First-principles data

Task: estimate the r²SCAN+rVV10 result for ZrSnBi (space group P4/nmm, #129).
Answer: hull distance 0.0 meV per atom, crystal binding energy relative to isolated atoms 4.45 eV atom⁻¹, electronic density of states at the Fermi level N(E_F) 0.39 per eV per atom, Sommerfeld constant without mass enhancement 2.76 mJ/(mol K²), ρ 9.37 g cm⁻³ and formation energy per atom including spin-orbit coupling -0.446 eV atom⁻¹